Computed values

When Sc4NiSi5 (Pmmn) is calculated with PBE, the unit cell volume is 338.6 Å³ and the number of atoms in the cell is 20.
We ran MS-B86bl on Hf4Zr2AlAs2 (Amm2) and found that its unit cell volume (Z = 2) is 354.2 Å³.
When orthorhombic Fe$_{3}$Ni$_{2}$Ir (#65) is calculated with r2SCAN, the unit cell volume (Z = 4) is 285.6 Å³.
We ran PBEsol on tetragonal Sc$_{2}$SnO$_{2}$ (#139) and found that its unit cell volume is 166.3 Å³ and its number of atoms in the cell is 10.
When monoclinic Ba$_{3}$Ag$_{2}$P$_{4}$ (#12) is calculated with PET-MAD-S 1.6 (machine-learned potential), the unit cell volume is 459.7 Å³ and the number of formula units Z is 2.
We ran r2SCAN on monoclinic MnAs$_{2}$ (#14) and found that its unit cell volume (Z = 6) is 335.9 Å³.
When tetragonal HfZrPdZn (#99) is calculated with r2SCAN, the unit cell volume is 73.04 Å³ and the number of atoms in the cell is 4.
We ran r2SCAN on tetragonal TmCuSb$_{2}$ (#129) and found that its unit cell volume is 177.4 Å³, its number of atoms in the cell is 8 and its volume per atom is 22.18 Å³.
When tetragonal ordered Ge$_{0.25}$Si$_{0.75}$ (#115) is calculated with MACE-MPA-0 (machine-learned potential), the unit cell volume is 84.27 Å³ and the number of atoms in the cell is 4.
We ran PET-OMat-S (machine-learned potential) on monoclinic Co$_{2}$NiAl$_{3}$ (#12) and found that its unit cell volume (12 atoms) is 146.2 Å³.
We ran PBE on Cu2In2STeSe2 (C2, monoclinic) and found that its unit cell volume is 412.4 Å³, its number of formula units Z is 2 and its volume per atom is 25.77 Å³.
We ran r2SCAN on cubic Ca$_{6}$Ni$_{23}$ (#225) and found that its unit cell volume is 1608 Å³ and its number of formula units Z is 4.
We ran r2SCAN on tetragonal CuAuLi$_{8}$ (#88) and found that its unit cell volume is 638.7 Å³ and its number of formula units Z is 4.
When monoclinic Sn$_{4}$Ge$_{2}$Se$_{3}$Te$_{3}$ (#10) is calculated with LDA, the unit cell volume (Z = 1) is 316.0 Å³.
We ran PET-OMat-S (machine-learned potential) on cubic Mo$_{12}$CoIr$_{3}$ (#202) and found that its unit cell volume is 974.7 Å³ and its number of atoms in the cell is 64.
We ran r2SCAN+D4 on tetragonal bismuth oxysulphide (Bi$_{2}$O$_{2}$S) (#139) and found that its unit cell volume (Z = 2) is 174.7 Å³ and its volume per atom is 17.47 Å³.
When orthorhombic CaCdO$_{2}$ (#62) is calculated with PBEsol, the unit cell volume is 214.9 Å³ and the number of formula units Z is 4.
We ran r2SCAN on rhombohedral rubidium hexafluorotantalate(V) (RbTaF$_{6}$) (#148) and found that its unit cell volume (hexagonal axes, Z = 3) is 390.5 Å³.
When rhombohedral Tl$_{2}$BiInBr$_{6}$ (#146) is calculated with r2SCAN+rVV10, the unit cell volume (hexagonal axes, Z = 3) is 1063 Å³.
When cubic CsVBr$_{6}$ (#216) is calculated with PET-OMat-S (machine-learned potential), the unit cell volume (Z = 4) is 1302 Å³.
We ran PBEsol on In2O3 (C2/c) and found that its unit cell volume (20 atoms) is 351.4 Å³.
When orthorhombic TiRhAs (#62) is calculated with r2SCAN, the unit cell volume is 179.3 Å³ and the number of formula units Z is 4.
We ran r2SCAN+SOC on cubic Rb$_{2}$ZnF$_{6}$ (#225) and found that its unit cell volume is 597.1 Å³, its number of formula units Z is 4 and its volume per atom is 16.58 Å³.
We ran r2SCAN on tetragonal Mg$_{2}$Ni$_{6}$BH (#123) and found that its unit cell volume is 104.1 Å³ and its number of atoms in the cell is 10.